Calculated properties

formula & space group & theory & remark & result \\
\hline
ZnCo15(CO3)16 & R-3 & r2SCAN+U & - & volume of the conventional unit cell (hexagonal axes) 2249 Å³; number of atoms in the cell 240 \\
Pu$_2$YCa$_3$N$_6$ & C2/m, no. 12 & DFT (r2SCAN) & - & volume of the conventional unit cell 356.4 Å³; number of formula units Z 2 \\
TiLuN$_2$ & P4/mmm, no. 123 & DFT (PBEsol) & - & volume of the conventional unit cell (Z = 1) 44.55 Å³ \\
TiPtSSe3 & P3m1 & PBE+D3(BJ) & - & volume of the conventional unit cell (6 atoms) 120.8 Å³ \\
zinc-blende CdSe & F$\bar{4}$3m, no. 216 & Stillinger-Weber (force field) & - & volume of the conventional unit cell (Z = 4) 221.4 Å³ \\
CuOsCaH$_6$ & R3m, no. 160 & DFT (r2SCAN) & - & volume of the conventional unit cell (hexagonal axes, 54 atoms) 515.2 Å³ \\
Pd$_2$NpSi$_2$ & I4/mmm, no. 139 & rMS-RPBEl & not the ground state & volume of the conventional unit cell 167.6 Å³; number of formula units Z 2 \\
WAlO$_4$ & C2/m, no. 12 & hybrid DFT (HSE06) & - & volume of the conventional unit cell 236.2 Å³; number of atoms in the cell 24 \\
CO$_2$ & I$\bar{4}$2d, no. 122 & r2SCAN+D3(BJ)-ATM & - & volume of the conventional unit cell 90.25 Å³; number of atoms in the cell 12 \\
LaRu2Si2 & I4/mmm & DFT (r2SCAN) & - & volume of the conventional unit cell (10 atoms) 178.8 Å³ \\
VZr$_2$HfN$_4$ & Pmmm, no. 47 & DFT (PBEsol) & - & volume of the conventional unit cell (Z = 1) 88.23 Å³; volume per atom 11.03 Å³ \\
NaAlSe2 & R-3m & DFT (r2SCAN) & - & volume of the conventional unit cell (hexagonal axes, Z = 3) 250.7 Å³ \\
ZnLaScO4 & I4mm & DFT-LDA & - & volume of the conventional unit cell 170.6 Å³; number of formula units Z 2 \\
Nb$_7$TaHf & Cm, no. 8 & r2SCAN+D3(BJ) & - & volume of the conventional unit cell (18 atoms) 326.1 Å³ \\
Co$_4$Cr$_2$GeSi & P4/mmm, no. 123 & DFT (PBE) & - & volume of the conventional unit cell 91.92 Å³; number of formula units Z 1 \\
Ti$_{24}$Zn$_{11}$CdO$_{60}$ & Imm2, no. 44 & DFT (r2SCAN) & - & volume of the conventional unit cell 2561 Å³; number of atoms in the cell 192 \\